Cu$_2$BeGeS$_4$ (I$\bar{4}$2m, tetragonal) was studied in ensemble Monte Carlo (on r²SCAN's valleys corrected by HSE06), where its electron v$_d$ (100 kV/cm) equals 0.88 10⁷ cm/s.